DFT results

Na$_{8}$AuHg$_{2}$ [C2/m]
functional: DFT (r2SCAN)
real part of the relative permittivity at 633 nm: -14
imaginary part of the relative permittivity at 633 nm: 8.0

AlNSCl3 [P21/c]
functional: r2SCAN+rVV10 shifted to the HSE06 gap
photon energy hν at the 1 per micron onset of direct absorption: 3.62 eV
computed absorption onset energy minus bandgap: 0.05 eV
photon energy hν at the 10 per micron onset of direct absorption: 3.63 eV
direct absorption coefficient at 589 nm: 0.00 per μm
ideal solar cell efficiency for a 0.5 μm thick absorber with direct absorption only: 0.8 %